According to r²SCAN, tetragonal Er2MgSi2 (space group P4/mbm, #127) has a formation enthalpy of -0.78 eV per atom. According to r2SCAN+SOC, tetragonal Ag2AlBO4 (space group I-4, #82) has a SOC-induced valence-band spin splitting of 28 meV and a conduction-electron spin splitting of 0.00 meV. According to HISS, triclinic NaSeO4 (space group P-1, #2) has a lowest zone-center optical phonon frequency (negative if imaginary) of 82.03 cm-1. According to r²SCAN, rhombohedral Al3Cr4TiO12 (space group R3, #146) has a formation enthalpy of -2.82 eV per atom. According to r²SCAN, tetragonal Ba2CuIn4Ga3 (space group P-4m2, #115) has a ρλ along the worst axis of 42.3 ×10⁻¹⁶ Ω m². According to r²SCAN, wurtzite-stannite Cu2HgSiSe4 (230) (half a layer of Cu4Hg2Si2Se6 termination above Se) has a theoretical band gap energy at the crystal face of 0.30 eV. At the r²SCAN level, tetragonal V6Bi (space group P4/nmm, #129) shows a largest atom-resolved magnetic moment of 1.67 μB, a magnetization of 0.00 T and an abs((N_↑ − N_↓)/(N_↑ + N_↓)) at EF of 0.00 %. At the r2SCAN+rVV10 level, hexagonal SrCu2Ga3 (space group P6/mmm, #191) (remark: doubtful: it includes the strain energy of another functional's geometry) shows a formation enthalpy of -0.34 eV per atom. At the r²SCAN level, tetragonal ordered Ba0.8Ca0.2F2 (space group I4/m, #87) shows a Pugh ratio (K/G) of 2.46, a longitudinal speed of sound of 4.62 km/s, a transverse sound velocity of 2.37 km/s, an average speed of sound of 2.66 km/s, a Debye temperature TD of 299 K and a minimum lattice thermal conductivity of 0.75 W/mK. According to MACE-MPA-0 (machine-learned potential), tetragonal LaPd6Bi (space group P4/mmm, #123) has a compression modulus of 118 GPa. At the r²SCAN level, triclinic AgZn3InS5 (021) (space group P1, #1) (AgZn3InS5 termination above S, from the bulk band edges) shows a surface ionization potential (IP) of 6.14 eV. At the r²SCAN level, triclinic RbSbO(OH)4 (space group P-1, #2) shows an oxygen 2p occupation number per atom of 5.1, an occupied O 2p band centre relative to the VBM of -2.12 eV, a hydrogen 1s occupation number per atom of 0.3 and an occupied H 1s band centre relative to the VBM of -5.39 eV. At the PBEsol+DMFT level, hexagonal nickel monoaluminide (space group P6/mmm, #191) shows a largest lasting magnetic moment of any d shell in the paramagnetic regime of 0.051 μB, a highest instantaneous on-site magnetic moment of the d electrons of 0.972 μB and a ratio of the quasiparticle effective mass to the band mass of 1.170. According to HSE, a random alloy of AgGaS1.5Se0.5 (space group I-42d) has a theoretical band-gap energy of 2.02 eV. According to r²SCAN, monoclinic SrMg3Au (space group P21/m, #11) has a spectral reflectance R(λ) at 450 nm of 70 %, a spectral reflectance R(λ) at 550 nm of 71 %, a spectral reflectance R(λ) at 633 nm of 73 % and a spectral reflectance R(λ) at 650 nm of 73 %. At the r²SCAN level, monoclinic ZrSnO4 (space group P2/c, #13) shows a density of 6.21 g/cm^3, an energy above the lowest-energy combination of other phases of 40 meV per atom and a cohesive energy Ec of 6.15 eV per atom.